Computed values

SmCuO2 (R-3m)
functional: HSE06 hybrid DFT
remark: 4f levels left out
calculated bandgap energy: 3.80 eV

tetragonal BaRhBiSb (#129)
functional: r2SCAN+rVV10
color coordinate L*: 73
colour parameter a*: 8
b*: 5
C*: 10